Crystal; Symmetry; System; Method; Electronic heat capacity coefficient [mJ/(mol K²)]
orthorhombic VNb2TaN4; #25; -; PBEsol+DMFT; 1.064
(110) tetragonal AuNi surface; #129; 8.0 Å thick film; PBEsol+DMFT; 41.62
(110) cubic Fe2CrV surface; #216; 6.0 Å thick film; PBEsol+DMFT; 64.32
rhombohedral Al2CoTi; #166; -; PBEsol+DMFT; 18.508
orthorhombic AgNiRhCo; #35; -; PBEsol+DMFT; 105.48
orthorhombic VHfW2S8; #28; (2,2) superlattice; PBEsol+DMFT; 14.18
orthorhombic V3WN4; #25; same cell size and shape as WMo3N4; PBEsol+DMFT; 10.392
rhombohedral Ga3Cd3V; #166; -; PBEsol+DMFT; 7.868
orthorhombic Ni2Pt3Co3; #69; -; PBEsol+DMFT; 257.68
cubic RhPt3; #221; under 2 GPa pressure; PBEsol+DMFT; 20.304
orthorhombic Ir2MoTi3; #65; -; PBEsol+DMFT; 7.572
(11-20) rhombohedral Sn4CuCo surface; #166; 4.4 Å thick film; PBEsol+DMFT; 13.542